DFT results

When orthorhombic In2Te3O9 (space group Pnma) is calculated with r2SCAN meta-GGA, the frequency of the most intense IR-active phonon is 473 cm⁻¹, the I_IR of the strongest band is 1544 km/mol, the total infrared intensity is 11469 km/mol and the highest polar LO phonon frequency is 736 cm⁻¹.
When monoclinic Bi2Ba2O2S3 (space group C2/m) (calculated at 300 K) is calculated with r2SCAN+rVV10, the v_median of heat carriers along the axis of largest κ is 1.4 km s⁻¹ and the τ_median of heat carriers along the axis of largest κ is 4.4 ps.
We ran r2SCAN meta-GGA on rhombohedral Ga2LiKCs4F12 (space group R-3m) and found that its Cs phonon band center is 62 cm⁻¹, its K phonon band center is 162 cm⁻¹, its Li phonon band center is 362 cm⁻¹, its Ga phonon band center is 256 cm⁻¹ and its F phonon band center is 265 cm⁻¹.
When valence-band holes in monoclinic SrRb2P2O7 (space group C2/c) is calculated with r2SCAN + SOC (remark: The holes are so heavy that they may hop rather than move in bands, which the calculation assumes), the (PF/τ)_max (300 K) is 7.7 ×10¹⁰ W/(m K² s), the (PF/τ)_max (600 K) is 11 ×10¹⁰ W/(m K² s) and the (PF/τ)_max (900 K) is 10 ×10¹⁰ W/(m K² s).
When triclinic Ca4GeSi4O14·5H2O (space group P1) is calculated with r2SCAN+rVV10, the bulk elastic modulus is 89 GPa.
We ran r2SCAN+rVV10 on trigonal ReThBr (space group P-3m1) and found that its zz component of the Re electric-field-gradient tensor in its principal axis system is -4.46 ×10²¹ V/m², its EFG asymmetry parameter η at the Re site is 0.05, its size of the Re NMR quadrupolar coupling C_Q is 209 MHz, its position of the highest-frequency peak in the rhenium NQR spectrum is 62.8 MHz, its zz component of the Br electric-field-gradient tensor in its principal axis system is -1.06 ×10²¹ V/m² and its EFG asymmetry parameter η at the Br site is 0.00.
When the triclinic Mo13V2(011) surface (space group P-1) is calculated with r2SCAN meta-GGA, the surface energy is 3.3 J/m^2.
When tetragonal Cu2EuSrS2F2 (space group P4mm) is calculated with HSE06 hybrid DFT, the calculated band-gap energy is 2.3 eV.
We ran r2SCAN meta-GGA on La2CoIr3Si4 (space group P-4m2) and found that its plasma frequency ω_p is 2.93 eV, its root-mean-square Fermi velocity is 3.18 ×10⁵ m/s, its product of electrical resistivity ρ and carrier mean free path λ is 20.5 ×10⁻¹⁶ Ω m², its ħω_p,min is 1.45 eV, its ω_p,max is 3.44 eV and its ρ_0λ along the best axis is 15.7 ×10⁻¹⁶ Ω m².
When Ni3B(001) grown on AlGaN2(010) [wurtzite (10-10)] is calculated with r2SCAN+rVV10 (remark: this method failed a lab check: work of separation), the separation work is 3.53 J/m^2.
When Ca2Cu3Ga2 (space group C2/m) is calculated with r2SCAN meta-GGA, the ε″ (interband, 0.5 eV) is 73, the ε″ (interband, 0.75 eV) is 51, the ε″ (interband, 1 eV) is 47, the ε″ (interband, 1.25 eV) is 28, the ε″ (interband, 1.5 eV) is 18 and the ε″ (interband, 2 eV) is 12.
We ran r2SCAN meta-GGA on monoclinic Zn3Au2Ca2 (space group C2/m) and found that its plasma frequency ω_p is 4.95 eV, its root-mean-square Fermi velocity is 6.72 ×10⁵ m/s, its product of electrical resistivity ρ and carrier mean free path λ is 14.9 ×10⁻¹⁶ Ω m², its ħω_p,min is 3.33 eV, its ω_p,max is 5.71 eV and its ρ_0λ along the best axis is 11.6 ×10⁻¹⁶ Ω m².